Ta2CoRu5B2 [#127] was studied in r2SCAN, where its energy above the convex hull equals 0.0 meV/atom, its cohesive energy equals 6.89 eV/atom, its density of states at the Fermi level equals 0.43 per eV per atom, its unenhanced Sommerfeld coefficient γ equals 10.0 mJ/(mol K²), its mass per unit volume equals 12.48 g/cm^3 and its formation energy with SOC equals -0.436 eV/atom.

Within r2SCAN, La3MnFe8 [#160] is found to have an energy above the convex hull of 196 meV/atom, a cohesive energy of 4.17 eV/atom, a density of states at the Fermi level of 0.69 per eV per atom, an unenhanced Sommerfeld coefficient γ of 19.6 mJ/(mol K²) and a mass per unit volume of 7.61 g/cm^3.

Within r2SCAN, MnPt3Zn2 [#123] is found to have an energy above the convex hull of 2 meV/atom, a cohesive energy of 4.54 eV/atom, a density of states at the Fermi level of 0.23 per eV per atom, an unenhanced Sommerfeld coefficient γ of 3.30 mJ/(mol K²), a mass per unit volume of 14.88 g/cm^3 and a formation energy with SOC of -0.644 eV/atom.

Zr2NbPt [Ama2] was studied in r2SCAN, where its energy above the convex hull equals 60 meV/atom, its cohesive energy equals 6.43 eV/atom, its density of states at the Fermi level equals 0.74 per eV per atom, its unenhanced Sommerfeld coefficient γ equals 7.04 mJ/(mol K²), its mass per unit volume equals 10.23 g/cm^3 and its formation energy with SOC equals -0.565 eV/atom.

BaMnSi [#129] was studied in r2SCAN+rVV10, where its energy above the convex hull equals 0.0 meV/atom, its cohesive energy equals 3.93 eV/atom, its density of states at the Fermi level equals 0.16 per eV per atom, its unenhanced Sommerfeld coefficient γ equals 1.17 mJ/(mol K²) and its mass per unit volume equals 4.78 g/cm^3.

Within r2SCAN, Li2PtAl2 [#166] is found to have an energy above the convex hull of 0.0 meV/atom, a cohesive energy of 3.94 eV/atom, a density of states at the Fermi level of 0.24 per eV per atom, an unenhanced Sommerfeld coefficient γ of 2.90 mJ/(mol K²), a mass per unit volume of 6.10 g/cm^3 and a formation energy with SOC of -0.733 eV/atom.

Ba3Zn10In [Immm] was studied in r2SCAN, where its energy above the convex hull equals 113 meV/atom, its cohesive energy equals 1.85 eV/atom, its density of states at the Fermi level equals 0.40 per eV per atom, its unenhanced Sommerfeld coefficient γ equals 13.3 mJ/(mol K²) and its mass per unit volume equals 6.24 g/cm^3.

Ni3Pt [#44] was studied in r2SCAN, where its energy above the convex hull equals 74 meV/atom, its cohesive energy equals 4.93 eV/atom, its density of states at the Fermi level equals 1.00 per eV per atom, its unenhanced Sommerfeld coefficient γ equals 9.40 mJ/(mol K²), its mass per unit volume equals 12.82 g/cm^3 and its formation energy with SOC equals -0.016 eV/atom.

Sc5Si6 [#65] was studied in r2SCAN, where its energy above the convex hull equals 29 meV/atom, its cohesive energy equals 5.14 eV/atom, its density of states at the Fermi level equals 0.37 per eV per atom, its unenhanced Sommerfeld coefficient γ equals 9.6 mJ/(mol K²) and its mass per unit volume equals 3.34 g/cm^3.

BaCrNiAs2 [#119] was studied in r2SCAN, where its energy above the convex hull equals 0.0 meV/atom, its cohesive energy equals 3.96 eV/atom, its density of states at the Fermi level equals 0.30 per eV per atom, its unenhanced Sommerfeld coefficient γ equals 3.55 mJ/(mol K²) and its mass per unit volume equals 6.26 g/cm^3.

Within r2SCAN, La3Au2Al7 [#166] is found to have an energy above the convex hull of 47 meV/atom, a cohesive energy of 4.29 eV/atom, a density of states at the Fermi level of 0.44 per eV per atom, an unenhanced Sommerfeld coefficient γ of 12.4 mJ/(mol K²), a mass per unit volume of 6.58 g/cm^3 and a formation energy with SOC of -0.651 eV/atom.

Within r2SCAN, Fe2Co [P-3m1] is found to have an energy above the convex hull of 49 meV/atom, a cohesive energy of 4.80 eV/atom, a density of states at the Fermi level of 0.35 per eV per atom, an unenhanced Sommerfeld coefficient γ of 2.49 mJ/(mol K²) and a mass per unit volume of 8.24 g/cm^3.

YP2 [#14] was studied in r2SCAN, where its energy above the convex hull equals 55 meV/atom, its cohesive energy equals 4.84 eV/atom, its density of states at the Fermi level equals 0.03 per eV per atom, its unenhanced Sommerfeld coefficient γ equals 0.18 mJ/(mol K²) and its mass per unit volume equals 4.21 g/cm^3.

VSnSb [#70] was studied in r2SCAN, where its energy above the convex hull equals 138 meV/atom, its cohesive energy equals 3.54 eV/atom, its density of states at the Fermi level equals 0.43 per eV per atom, its unenhanced Sommerfeld coefficient γ equals 3.06 mJ/(mol K²), its mass per unit volume equals 7.92 g/cm^3 and its formation energy with SOC equals -0.042 eV/atom.

Within r2SCAN, IrZn3 [#194] is found to have an energy above the convex hull of 42 meV/atom, a cohesive energy of 3.12 eV/atom, a density of states at the Fermi level of 0.34 per eV per atom, an unenhanced Sommerfeld coefficient γ of 3.20 mJ/(mol K²), a mass per unit volume of 11.84 g/cm^3 and a formation energy with SOC of -0.219 eV/atom.

Ta4W2Ga3C3 [C2/c] was studied in r2SCAN, where its energy above the convex hull equals 92 meV/atom, its cohesive energy equals 6.96 eV/atom, its density of states at the Fermi level equals 0.36 per eV per atom, its unenhanced Sommerfeld coefficient γ equals 10.3 mJ/(mol K²), its mass per unit volume equals 13.36 g/cm^3 and its formation energy with SOC equals -0.361 eV/atom.

Cr2NiRh9 [#123] was studied in r2SCAN, where its energy above the convex hull equals 6 meV/atom, its cohesive energy equals 5.15 eV/atom, its density of states at the Fermi level equals 0.91 per eV per atom, its unenhanced Sommerfeld coefficient γ equals 25.8 mJ/(mol K²) and its mass per unit volume equals 11.24 g/cm^3.

CsNa4Hg3F12 [#204] was studied in r2SCAN, where its energy above the convex hull equals 20 meV/atom, its cohesive energy equals 3.08 eV/atom, its density of states at the Fermi level equals 0.76 per eV per atom, its unenhanced Sommerfeld coefficient γ equals 36.0 mJ/(mol K²), its mass per unit volume equals 5.85 g/cm^3 and its formation energy with SOC equals -2.230 eV/atom.

Within r2SCAN, Mg8Ga2Sn [C2/m] is found to have an energy above the convex hull of 52 meV/atom, a cohesive energy of 2.17 eV/atom, a density of states at the Fermi level of 0.28 per eV per atom, an unenhanced Sommerfeld coefficient γ of 7.2 mJ/(mol K²), a mass per unit volume of 3.21 g/cm^3 and a formation energy with SOC of -0.109 eV/atom.

Within r2SCAN, La12InGe5 [#71] is found to have an energy above the convex hull of 74 meV/atom, a cohesive energy of 4.48 eV/atom, a density of states at the Fermi level of 0.83 per eV per atom, an unenhanced Sommerfeld coefficient γ of 35.3 mJ/(mol K²) and a mass per unit volume of 6.29 g/cm^3.

Within r2SCAN, LaAu2ZnSi [#119] is found to have an energy above the convex hull of 52 meV/atom, a cohesive energy of 4.02 eV/atom, a density of states at the Fermi level of 0.39 per eV per atom, an unenhanced Sommerfeld coefficient γ of 4.55 mJ/(mol K²), a mass per unit volume of 10.22 g/cm^3 and a formation energy with SOC of -0.667 eV/atom.

ordered Y3In0.5Al0.5 [#123] was studied in r2SCAN, where its energy above the convex hull equals 54 meV/atom, its cohesive energy equals 4.10 eV/atom, its density of states at the Fermi level equals 0.72 per eV per atom, its unenhanced Sommerfeld coefficient γ equals 6.76 mJ/(mol K²) and its mass per unit volume equals 4.96 g/cm^3.

SrAu2In5 [#71] was studied in r2SCAN, where its energy above the convex hull equals 43 meV/atom, its cohesive energy equals 3.01 eV/atom, its density of states at the Fermi level equals 0.34 per eV per atom, its unenhanced Sommerfeld coefficient γ equals 6.40 mJ/(mol K²), its mass per unit volume equals 8.83 g/cm^3 and its formation energy with SOC equals -0.438 eV/atom.

Within r2SCAN, SrPd9Al2 [#141] is found to have an energy above the convex hull of 0.0 meV/atom, a cohesive energy of 4.45 eV/atom, a density of states at the Fermi level of 0.38 per eV per atom, an unenhanced Sommerfeld coefficient γ of 10.8 mJ/(mol K²) and a mass per unit volume of 9.18 g/cm^3.

Within r2SCAN+rVV10, NaAgInBr6 [P312] is found to have an energy above the convex hull of 48 meV/atom, a cohesive energy of 2.66 eV/atom, a density of states at the Fermi level of 0.61 per eV per atom, an unenhanced Sommerfeld coefficient γ of 12.96 mJ/(mol K²) and a mass per unit volume of 4.62 g/cm^3.

Sc6GeSe2S3 [#12] was studied in r2SCAN, where its energy above the convex hull equals 22 meV/atom, its cohesive energy equals 5.34 eV/atom, its density of states at the Fermi level equals 0.44 per eV per atom, its unenhanced Sommerfeld coefficient γ equals 12.4 mJ/(mol K²) and its mass per unit volume equals 4.32 g/cm^3.

Within r2SCAN, Cu4Au4Zn [#139] is found to have an energy above the convex hull of 9 meV/atom, a cohesive energy of 3.50 eV/atom, a density of states at the Fermi level of 0.28 per eV per atom, an unenhanced Sommerfeld coefficient γ of 5.94 mJ/(mol K²), a mass per unit volume of 14.12 g/cm^3 and a formation energy with SOC of -0.095 eV/atom.

Within r2SCAN, Sr3Cd8Ge4 [I4/mmm] is found to have an energy above the convex hull of 0.0 meV/atom, a cohesive energy of 2.35 eV/atom, a density of states at the Fermi level of 0.22 per eV per atom, an unenhanced Sommerfeld coefficient γ of 7.7 mJ/(mol K²) and a mass per unit volume of 6.58 g/cm^3.

Within r2SCAN, TiNi2Zn3 [#227] is found to have an energy above the convex hull of 57 meV/atom, a cohesive energy of 3.33 eV/atom, a density of states at the Fermi level of 0.37 per eV per atom, an unenhanced Sommerfeld coefficient γ of 5.28 mJ/(mol K²) and a mass per unit volume of 7.45 g/cm^3.

Within r2SCAN, rock-salt ytterbium(II) oxide (YbO) is found to have an energy above the convex hull of 0.0 meV/atom, a cohesive energy of 5.61 eV/atom, a density of states at the Fermi level of 0.51 per eV per atom, an unenhanced Sommerfeld coefficient γ of 2.40 mJ/(mol K²), a mass per unit volume of 11.56 g/cm^3 and a formation energy with SOC of -3.176 eV/atom.

Within r2SCAN, Cu2ZrSn [P63/mmc] is found to have an energy above the convex hull of 15 meV/atom, a cohesive energy of 4.49 eV/atom, a density of states at the Fermi level of 0.17 per eV per atom, an unenhanced Sommerfeld coefficient γ of 1.60 mJ/(mol K²), a mass per unit volume of 8.31 g/cm^3 and a formation energy with SOC of -0.309 eV/atom.

WPt4 [I4/m] was studied in r2SCAN, where its energy above the convex hull equals 0.0 meV/atom, its cohesive energy equals 6.41 eV/atom, its density of states at the Fermi level equals 0.82 per eV per atom, its unenhanced Sommerfeld coefficient γ equals 9.60 mJ/(mol K²), its mass per unit volume equals 21.04 g/cm^3 and its formation energy with SOC equals -0.254 eV/atom.